{"compound": "Li2MoO4", "space_group": "#122", "method": "r²SCAN", "conventional cell volume [Å³]": 348.3, "number of atoms in the cell": 28}